| crystal | symmetry | functional | result |
|---|---|---|---|
| BaU2TiN5 | Immm, #71 | r2SCAN meta-GGA | maximum on-site magnetic moment 1.17 μB; μ_0M 0.27 T; absolute value of the spin polarization at E_F 92 %; energy by which FM order is favored over the best competing order 19 meV per magnetic atom |
| LiNi3O6 | R3 | r²SCAN+U | maximum on-site magnetic moment 1.11 μB; μ_0M 0.13 T; absolute value of the spin polarization at E_F 100 % |
| Ti2N | P-3m1, #164 | r2SCAN meta-GGA | maximum on-site magnetic moment 0.11 μB; μ_0M 0.14 T; absolute value of the spin polarization at E_F 31 %; energy by which FM order is favored over the best competing order 3.2 meV per magnetic atom |
| Li3FeVO5 | Cm, #8 | r2SCAN meta-GGA | maximum on-site magnetic moment 3.78 μB; μ_0M 0.00 T; energy by which FM order is favored over the best competing order -89.7 meV per magnetic atom |
| Sr3Fe2RuO9 | P4/mmm, #123 | r2SCAN meta-GGA | maximum on-site magnetic moment 3.30 μB; μ_0M 0.72 T; absolute value of the spin polarization at E_F 22 %; energy by which FM order is favored over the best competing order 13 meV per magnetic atom |
| Ag3NiCl8 | P-3, #147 | r²SCAN+U | maximum on-site magnetic moment 1.69 μB; μ_0M 0.00 T; energy by which FM order is favored over the best competing order -1 meV per magnetic atom |
| MnVF4 | Cmmm, #65 | r²SCAN+U | maximum on-site magnetic moment 4.27 μB; μ_0M 0.30 T; energy by which FM order is favored over the best competing order -8.9 meV per magnetic atom |
| Ca2Fe3O7 | P-1 | r²SCAN+U | maximum on-site magnetic moment 3.89 μB; μ_0M 0.00 T; energy by which FM order is favored over the best competing order -56 meV per magnetic atom |